| Formula | Symmetry | System | Method | Remark | Result | expt. |
|---|---|---|---|---|---|---|
| orthorhombic Ti | Fmmm | (111) surface plane, Ti-terminated, with Ti beneath | r2SCAN meta-GGA | - | WF 4.34 eV | Ti (P63/mmc): work function = 4.3 eV (typical literature value) |
| Mg4La4BiP3O2 | Amm2 | - | r2SCAN+D3(BJ)-ATM | - | volume 20.4 Å3/atom | - |
| hexagonal FeCo<sub>5</sub> | P-62m | (10-10) surface plane, 3.7 Å film | r2SCAN meta-GGA | - | magnetic moment per atom 2.08 μ_B/atom | - |
| copper(100)/SrCeN<sub>2</sub>(10-14) | - | - | r2SCAN+rVV10 | this method failed a lab check: work of separation | ideal work of separation 1.49 J m⁻² | - |